First-principles data

PBE0 run on monoclinic HfO2 (P2_1/c), Si_Hf–Mg_Hf (remark: some electrons of Mg_Hf–Si_Hf(-3) may be the host's own; some electrons of Mg_Hf–Si_Hf(-4) may be the host's own; Mg_Hf–Si_Hf(-4) may not be converged) finished: (3−/4−) transition level above the valence band = 6.01 eV